Computed values

r²SCAN+SOC run on orthorhombic CdZr2TeO8 (Cmmm) finished: valence spin splitting = 0.00 meV, valence spin splitting coefficient α = 0.00 eV Å, conduction spin splitting = 0.00 meV, conduction spin splitting coefficient α = 0.00 eV Å